Simulation summary

* KGd4N4F (I4/m, tetragonal): DFT (r2SCAN) calculated band gap 0.61 eV